{"formula": "monoclinic NbO₂", "sg": "#14", "case": "temperature: 600 K", "xc": "r2SCAN meta-GGA", "lattice contribution to the thermal conductivity along a within one grain of size 100 nm [W/mK]": 3.7, "b-axis κph within one 100 nm crystallite [W/mK]": 3.5, "c-axis κph within one 100 nm crystallite [W/mK]": 3.7}
{"formula": "tetragonal Ca₂PdGa₇", "sg": "#115", "xc": "r2SCAN meta-GGA", "ωp [eV]": 5.00, "root-mean-square Fermi velocity [×10⁵ m/s]": 8.25, "figure of merit ρ0λ [×10⁻¹⁶ Ω m²]": 17.1, "minimum plasma frequency [eV]": 3.31, "largest principal value of ωp [eV]": 5.66, "ρ × λ (best axis) [×10⁻¹⁶ Ω m²]": 13.6}
{"formula": "tetragonal Ta₂VGa₂", "sg": "#127", "xc": "r2SCAN meta-GGA", "average interband ε₂ between 800 and 2500 nm": 35}
{"formula": "NdS₂(100) (P2₁/c) grown on BaSnO₃(100) (Pm3̄m)", "xc": "r²SCAN+rVV10 with HSE06 band edges", "remark": "4f levels left out", "valence-band offset (film minus the substrate) [eV]": 2.97, "conduction-band offset (film minus the substrate) [eV]": 1.40}